| formula | space group | functional | result |
|---|---|---|---|
| monoclinic Rb<sub>3</sub>InS<sub>3</sub> | C2/m | r2SCAN+rVV10 | unit-cell volume (Z = 4) 930.7 Å³ |
| trigonal diniobium carbide (Nb<sub>2</sub>C) | P-3m1 | GGA-PBEsol | unit-cell volume 41.44 Å³; number of formula units Z 1 |
| tetragonal In<sub>2</sub>Ga<sub>2</sub>AlSb<sub>5</sub> | I-4m2 | rev-vdW-DF2 | unit-cell volume 654.5 Å³; number of atoms in the cell 20 |
| Al2B3 | R-3m | r2SCAN meta-GGA | unit-cell volume (hexagonal axes, Z = 6) 278.7 Å³ |
| cubic VCo | Pm-3m | HSE06 hybrid DFT | unit-cell volume (2 atoms) 24.56 Å³; volume per atom 12.28 Å³ |
| tetragonal Mg<sub>2</sub>ZrCu | I4/mmm | GGA-PBEsol | unit-cell volume (Z = 4) 300.4 Å³; volume per atom 18.78 Å³ |
| rhombohedral TiSn<sub>2</sub>S<sub>6</sub> | R-3 | rVV10 | unit-cell volume (hexagonal axes, 27 atoms) 606.6 Å³ |
| Cs2ZrAsF3 | P3m1 | r2SCAN meta-GGA | unit-cell volume 195.2 Å³; number of atoms in the cell 7 |